{"formula": "TaPtSi", "sg": "Pnma", "xc": "PBEsol", "unit cell volume [Å³]": 179.1, "number of atoms in the cell": 12}
{"formula": "NiAgCu2", "sg": "P-3m1", "xc": "WC", "conventional cell volume [Å³]": 50.33, "number of atoms in the cell": 4}
{"formula": "A15 V3Pt", "sg": "Pm-3n", "xc": "PBE", "cell volume [Å³]": 111.1, "number of atoms in the cell": 8}
{"formula": "TlPb2O2Cl3", "sg": "C2/m", "xc": "optB86b-vdW", "unit cell volume [Å³]": 364.5, "number of formula units Z": 2}
{"formula": "mercury titanate (HgTiO3)", "sg": "R3c", "xc": "r2SCAN+rVV10", "unit cell volume (hexagonal axes) [Å³]": 341.7, "number of formula units Z": 6}
{"formula": "Cd(OH)2·H2O", "sg": "Cm", "xc": "r2SCAN+D4", "conventional cell volume [Å³]": 140.3, "number of formula units Z": 2}
{"formula": "Lu4SiGe3S4", "sg": "I-42m", "xc": "r2SCAN", "volume of the unit cell [Å³]": 467.2, "number of formula units Z": 2, "volume per atom [Å³]": 19.47}
{"formula": "GeBiGaTe4", "sg": "I-4m2", "xc": "PBE", "unit cell volume (14 atoms) [Å³]": 448.3}